At the LDA level, Ca2IrInN (P4/mmm) shows a unit cell volume of 93.15 Å³, a number of formula units Z of 1 and a volume per atom of 18.63 Å³.